First-principles data

[PBEsol+DMFT at 600 K, paramagnetic] NaSrNbVO6 (I4_122, tetragonal), double counting: following, bands: pbesol, kelvin: 600: paramagnet's gap by DMFT = 0.0 eV, mass enhancement by DMFT = 1.84, electronic heat capacity coefficient γ by DMFT, per formula unit = 11.5 mJ/(mol K²), paramagnet's largest lasting local moment along one axis by DMFT = 0.58 μB, largest instantaneous local moment along one axis by DMFT = 1.57 μB
[PET-OMat-S (machine-learned potential)] CoPd3Au2Sn8 (Pm, monoclinic): energy of formation = -0.30 eV per atom
[r²SCAN] Y5MgGa4 (P4/mmm, tetragonal): absorption of a small sphere in water (400 to 700 nm) = 14 μm²/μm³, absorption of a small sphere in water (700 to 1350 nm) = 3.2 μm²/μm³
[r²SCAN] LaMg3Ru (P2_1/m, monoclinic), 99Ru Mössbauer effect: isomer shift against Ru metal (Ru) = -0.38 mm/s, quadrupole coupling (Ru) = 1.18 mm/s, field gradient Vzz (Ru) = 15.2 ×10²¹ V/m², field gradient's asymmetry (Ru) = 0.20
[r²SCAN] La5Pb3 (P63/mcm), (10-11) surface, ending in La over Pb: work function = 2.95 eV
[SevenNet-0 (machine-learned potential)] CdTlP3O6 (R3, rhombohedral): bulk modulus = 26 GPa
[HSE] ScAlSe3 (Ama2): theoretical least direct gap = 2.39 eV, theoretical band gap with spin-orbit coupling = 2.32 eV
[HSE] Sc2BiTe (R3m), neutral C interstitial, 28-atom cell: density of states within about 0.4 eV of the Fermi level = 0.389 states/eV per atom